Simulation summary

monoclinic La4IrPSe2 (P2/m), Ir-193 Moessbauer spectrometry by r2SCAN+rVV10 => isomer shift against Ir metal (Ir) 3.74 mm/s